Compound  Symmetry  System  Functional  Result
PdNi6Ag2In3  P3m1  on the lattice of PdNi6Cu2In3  PBEsol  average distance from each atom to its closest neighbor 2.468 Å; ⟨d⟩ from the Ag site to its 14 NNs 2.800 Å
InGa2AsBi2  I-4m2, no. 119  keeping the InGa2AsSb2 lattice  r2SCAN  average distance from each atom to its closest neighbor 2.610 Å; ⟨d⟩ from the Bi site to its 4 NNs 2.733 Å
RbPSe3  Immm, no. 71  keeping the RbPS3 lattice  PBEsol  average distance from each atom to its closest neighbor 2.438 Å; mean first-shell distance at the Se site 2.222 Å
MgZnCuInS4  I-4, no. 82  strained +6.75% in shear between [001] and [110]  r2SCAN  average distance from each atom to its closest neighbor 2.352 Å; shortest center-to-vertex distance in the S coordination polyhedron 2.310 Å; maximum distance from S to its first-shell neighbors 2.495 Å